crystal; symmetry; method; result
Bi6CrO12; R-3, rhombohedral; r²SCAN; "quadrupole coupling size (Cr) 1.68 MHz; highest NQR line (Cr) 0.840 MHz"
Rb5As2I2; Cmce, orthorhombic; r2SCAN+rVV10; "quadrupole coupling size (I) 72.8 MHz; highest NQR line (I) 21.5 MHz"
Cu3Mg(OH)6Cl2; P-3m1, trigonal; r2SCAN+U+rVV10; "quadrupole coupling size (Mg) 6.03 MHz; highest NQR line (Mg) 1.81 MHz; field gradient Vzz (O) 9.54 ×10²¹ V/m²; field gradient's asymmetry (O) 0.32; quadrupole coupling size (O) 5.90 MHz; highest NQR line (O) 1.74 MHz"
Na2CaTiO4; I-42m, tetragonal; r²SCAN; "quadrupole coupling size (Ca) 4.85 MHz; highest NQR line (Ca) 1.04 MHz; field gradient Vzz (Ti) 0.70 ×10²¹ V/m²; field gradient's asymmetry (Ti) 0.00; quadrupole coupling size (Ti) 4.21 MHz; highest NQR line (Ti) 0.901 MHz"
LaNi2Cu; R3m; r²SCAN; "quadrupole coupling size (Cu) 44.7 MHz; highest NQR line (Cu) 22.4 MHz"
La3Bi2S; P-3m1, trigonal; r2SCAN+rVV10; "quadrupole coupling size (S) 2.74 MHz; highest NQR line (S) 1.37 MHz"
CsKCa2Bi2; P4mm, tetragonal; r2SCAN+rVV10; "quadrupole coupling size (K) 0.262 MHz; highest NQR line (K) 0.131 MHz; field gradient Vzz (Ca) 1.44 ×10²¹ V/m²; field gradient's asymmetry (Ca) 0.09; quadrupole coupling size (Ca) 1.42 MHz; highest NQR line (Ca) 0.305 MHz"
TlAg2NiF8; P2/m, monoclinic; r2SCAN+U; "quadrupole coupling size (Ni) 11.5 MHz; highest NQR line (Ni) 5.74 MHz"
RbK2AgO; P4/mmm; r2SCAN+rVV10; "quadrupole coupling size (O) 0.444 MHz; highest NQR line (O) 0.133 MHz"
Nb4Ga2N; Pbam, orthorhombic; r²SCAN; "quadrupole coupling size (N) 0.229 MHz; highest NQR line (N) 0.185 MHz"
SrCaYBiO6; P-4n2; r²SCAN; "quadrupole coupling size (Bi) 3.78 MHz; highest NQR line (Bi) 0.631 MHz"
NaSrFe4As4; Cmmm, orthorhombic; r²SCAN; "quadrupole coupling size (Sr) 14.1 MHz; highest NQR line (Sr) 2.33 MHz; field gradient Vzz (Fe) 3.00 ×10²¹ V/m²; field gradient's asymmetry (Fe) 0.89"
Rb3BiS3; P213; r2SCAN+rVV10; "quadrupole coupling size (S) 23.2 MHz; highest NQR line (S) 11.7 MHz"
ZnAlCrS4; Imma, orthorhombic; r²SCAN; "quadrupole coupling size (Al) 0.605 MHz; highest NQR line (Al) 0.181 MHz; field gradient Vzz (Cr) -0.47 ×10²¹ V/m²; field gradient's asymmetry (Cr) 0.77; quadrupole coupling size (Cr) 1.71 MHz; highest NQR line (Cr) 0.939 MHz"
Ba2ZnZrTe5; Cmc21, orthorhombic; r2SCAN+rVV10; "quadrupole coupling size (Zr) 22.2 MHz; highest NQR line (Zr) 6.67 MHz"
Mn2HfTiO6; R3, rhombohedral; r2SCAN+U; "quadrupole coupling size (Ti) 7.65 MHz; highest NQR line (Ti) 1.64 MHz"
SrIn2NpF8; Pmmm, orthorhombic; r2SCAN+U; "quadrupole coupling size (In) 69.7 MHz; highest NQR line (In) 11.4 MHz"
ZrTaAl; Imma, orthorhombic; r²SCAN; "quadrupole coupling size (Ta) 1785 MHz; highest NQR line (Ta) 382 MHz; field gradient Vzz (Al) 3.32 ×10²¹ V/m²; field gradient's asymmetry (Al) 0.80; quadrupole coupling size (Al) 11.8 MHz; highest NQR line (Al) 3.22 MHz"
KLiBiCl5; C2/c, monoclinic; r2SCAN+rVV10; "quadrupole coupling size (Li) 0.030 MHz; highest NQR line (Li) 0.016 MHz; field gradient Vzz (Bi) 13.4 ×10²¹ V/m²; field gradient's asymmetry (Bi) 0.18; quadrupole coupling size (Bi) 136 MHz; highest NQR line (Bi) 22.7 MHz"
La3ScIn2; Ibam, orthorhombic; r²SCAN; "quadrupole coupling size (In) 35.5 MHz; highest NQR line (In) 5.90 MHz"
Sc3PtAl3Sn2; P-62m; r²SCAN; "quadrupole coupling size (Al) 6.43 MHz; highest NQR line (Al) 1.93 MHz; field gradient Vzz (Sn) -12.0 ×10²¹ V/m²; field gradient's asymmetry (Sn) 0.00"
TiSbSe3; Pnma, orthorhombic; r2SCAN+rVV10; "quadrupole coupling size (Sb) 281 MHz; highest NQR line (Sb) 83.3 MHz"
BaCo4B4; P42/n; r²SCAN; "quadrupole coupling size (Co) 19.2 MHz; highest NQR line (Co) 3.86 MHz; field gradient Vzz (B) 1.27 ×10²¹ V/m²; field gradient's asymmetry (B) 0.57; quadrupole coupling size (B) 1.25 MHz; highest NQR line (B) 0.655 MHz"
CsC4O2N2H3S; C2/m; r²SCAN; "quadrupole coupling size (O) 7.56 MHz; highest NQR line (O) 2.03 MHz; field gradient Vzz (N) -5.45 ×10²¹ V/m²; field gradient's asymmetry (N) 0.62; quadrupole coupling size (N) 2.69 MHz; highest NQR line (N) 2.44 MHz"
Ga2AlCrO6; R3; r2SCAN+U; "quadrupole coupling size (Cr) 0.550 MHz; highest NQR line (Cr) 0.275 MHz"
SrCu(HF2)F4; P-1; r²SCAN; "quadrupole coupling size (Cu) 129 MHz; highest NQR line (Cu) 64.6 MHz; field gradient Vzz (H) 0.74 ×10²¹ V/m²; field gradient's asymmetry (H) 0.10; quadrupole coupling size (H) 0.051 MHz; highest NQR line (H) 0.040 MHz"
SrCa2Sc6O12; P-3, trigonal; r²SCAN; "quadrupole coupling size (Ca) 3.78 MHz; highest NQR line (Ca) 0.810 MHz; field gradient Vzz (Sc) 2.57 ×10²¹ V/m²; field gradient's asymmetry (Sc) 0.14; quadrupole coupling size (Sc) 13.7 MHz; highest NQR line (Sc) 2.92 MHz"
BaRhZnGa; R3m, rhombohedral; r²SCAN; "quadrupole coupling size (Ga) 54.9 MHz; highest NQR line (Ga) 27.5 MHz"
Au2InGeTe4; I-4, tetragonal; r2SCAN+rVV10; "quadrupole coupling size (Ge) 1.95 MHz; highest NQR line (Ge) 0.325 MHz; field gradient Vzz (Te) -18.8 ×10²¹ V/m²; field gradient's asymmetry (Te) 0.92"
Cs2AgAlCl6; P-3m1, trigonal; r2SCAN+rVV10; "quadrupole coupling size (Cl) 17.3 MHz; highest NQR line (Cl) 9.24 MHz"
CaPt2ZnSi2; P-3m1, trigonal; r²SCAN; "quadrupole coupling size (Zn) 8.17 MHz; highest NQR line (Zn) 2.45 MHz; field gradient Vzz (Si) 3.95 ×10²¹ V/m²; field gradient's asymmetry (Si) 0.00"
VRh6Al; P4/mmm, tetragonal; r²SCAN; "quadrupole coupling size (Al) 0.949 MHz; highest NQR line (Al) 0.285 MHz"